## PbMg2I6 (P-3m1)
r²SCAN+rVV10 results
magnetic moment per formula unit: 0.00 μB

## VPdSi (Pnma)
DFT (PBEsol) results
remark: other calculations of this phase find no net moment
magnetic moment per formula unit: 0.52 μB

## MnSnSe3 (R3)
DFT (r2SCAN) results
remark: another spin order may be lower
total magnetic moment: 3.83 μB per formula unit

## Rb2ZrTe3O12 (R-3m)
DFT (r2SCAN) results
net magnetic moment: 0.00 μB/formula unit

## NaCl-type CeS
rVV10 results
remark: in its own antiferromagnetic order
magnetic moment: 0.00 μB per formula unit

## Cs2CaCl4 (I4/mmm)
r²SCAN+rVV10 results
net magnetisation: 0.00 μB per formula unit

## Na2CaOsH6 (R-3)
DFT (r2SCAN) results
net magnetic moment: 0.00 μB/formula unit

## SnMoO4 (I41md)
DFT (r2SCAN) results
net moment m per formula unit: 2.00 μB

## Ba2AlNbO6 (Fm-3m)
DFT (r2SCAN) results
net moment m per formula unit: 0.00 μB

## RbMnO2 (Pmmn)
r²SCAN+U+rVV10 results
magnetic moment: 0.00 μB/formula unit

## B27 FeB
DFT (PBE) results
magnetic moment: 1.20 μB per formula unit

## Nb4Cr2Si5 (Ibam)
DFT (PBEsol) results
magnetic moment: 0.00 μB/formula unit

## Er4O4S3 (Amm2)
r²SCAN+rVV10 results
remark: 4f moments left out
net moment per formula unit: 0.00 μB

## FeSnSe3 (C222)
r²SCAN+rVV10 results
magnetic moment: 0.00 μB per formula unit

## Ir4Sb5Te3 (R3)
DFT (r2SCAN) results
magnetic moment per formula unit: 0.00 μB

## chalcopyrite MgSnAs2
r²SCAN+rVV10 results
net moment: 0.00 μB/formula unit

## NaPr3Ge4O13 (P-1)
DFT (r2SCAN) results
remark: 4f moments left out
magnetic moment per formula unit: 0.00 μB

## Li2Cu2HgZnSn2S8 (P-4)
DFT (r2SCAN) results
magnetic moment: 0.00 μB per formula unit

## C2N4TeS (Pc)
r²SCAN+D4 results
net magnetisation: 0.00 μB per formula unit

## BaPaRhIr (P21/m)
DFT (r2SCAN) results
magnetic moment: 0.00 μB per formula unit

## (CH4)(S8)2 (P-4)
r²SCAN+rVV10 results
total magnetic moment: 0.00 μB/formula unit

## BaBe2N2 (I4/mcm)
DFT (r2SCAN) results
net moment: 0.00 μB/formula unit

## Cu3(SeO3)2I2 (C2/m)
r²SCAN+U+rVV10 results
magnetic moment: 0.00 μB per formula unit

## Fe5Pt4Ni (P4/mmm)
hybrid DFT (HSE06) results
remark: another spin order may be lower
net magnetic moment: 19.25 μB/formula unit

## La2VFeO6 (P21/c)
PBE+U results
net magnetic moment: 3.0 μB per formula unit

## MgGeAs2 (I-42d)
DFT (PBEsol) results
magnetic moment: 0.00 μB per formula unit

## InTe (P63/mmc)
r²SCAN+rVV10 results
total spin moment per formula unit: 0.00 μB

## Co2Pd2Pt (P41212)
DFT (r2SCAN) results
total spin moment: 5.23 μB per formula unit

## SrRu3Ga2 (P6/mmm)
DFT (LDA) results
total spin moment per formula unit: 0.00 μB

## SmOsSi3 (I4mm)
DFT (PBE) results
remark: 4f moments left out
net magnetic moment: 0.00 μB/formula unit

## Fe4Pd4Ni (I4/mmm)
DFT (r2SCAN) results
remark: another spin order may be lower
total spin moment: 14.50 μB/formula unit

## NbGe6 (Cmcm)
DFT (r2SCAN) results
total magnetic moment: 0.00 μB/formula unit